Within r2SCAN+U, the (10-12) facet of CsFe3(SeO3)2F6 in P-3m1, #164 (top layer F, then O) is found to have a surface energy per unit area of 0.61 J m-2.

The (101) facet of AsTe in P2_1/c, #14 was studied in r2SCAN+rVV10, where its surface energy per unit area equals 0.31 J m-2.

The (113) facet of TaMo5N9 in Cm, #8 was studied in r2SCAN, where its surface energy per unit area equals 2.02 J m-2.

Within PBEsol, the (110) facet of Mg2Zn3Ga4 in Fmmm, #69 (film 6.6 angstroms in thickness) (remark: doubtful: the cells may differ in a second way, such as a distortion that only some of them made, so their differences needn't come from the stated change) is found to have a surface energy per unit area of 0.83 J m-2.

The (101) surface of tetragonal YOF in P4/nmm (ending in OF over Y) was studied in r2SCAN, where its surface energy per unit area equals 0.82 J m-2.

Within r2SCAN, the (010) surface of Cs15Au16 in Pmm2 is found to have a surface energy per unit area of 0.19 J m-2.

The (101) surface of MgNb2Ir3 in P4/mmm (11.3 Å film) was studied in LDA (remark: doubtful: it includes the strain energy of another functional's geometry), where its surface energy per unit area equals 2.93 J m-2.

The (110) facet of antifluorite Rb2S (top layer half a plane of Rb2S, then Rb2S) was studied in r2SCAN+rVV10, where its surface energy per unit area equals 0.30 J m-2.

The (01-12) surface of Ba4ScHfTa2O12 in R-3m was studied in r2SCAN, where its surface energy per unit area equals 1.45 J m-2.

Within r2SCAN+rVV10, the (101) facet of ordered In0.75Ga0.25S in Pm, #6 is found to have a surface energy per unit area of 0.65 J m-2.

Within r2SCAN, the (110) surface of Ba3CaSi2 in Ibam (ending in half a plane of Ba over Ba) is found to have a surface energy per unit area of 0.67 J m-2.

Within r2SCAN, the (100) facet of InGaBSb3 in Imm2, #44 (film 8.3 angstroms in thickness) is found to have a surface energy per unit area of 0.47 J m-2.

Within r2SCAN, the (112) facet of ZnSnSb2 in I-42d, #122 (remark: may be polar) is found to have a surface energy per unit area of 0.57 J m-2.

The (10-1) facet of C6H12Ga4O18P6 in P-1, #2 (top layer half a plane of O, then half a plane of H, half a plane of H, half a plane of O and CO) was studied in r2SCAN+rVV10, where its surface energy per unit area equals 0.79 J m-2.

Within r2SCAN, the (001) surface of ZrRh4Ir in P4/mmm is found to have a surface energy per unit area of 2.51 J m-2.

Within r2SCAN+rVV10, the (10-1) facet of BiScO3 in C2/c, #15 is found to have a surface energy per unit area of 1.01 J m-2.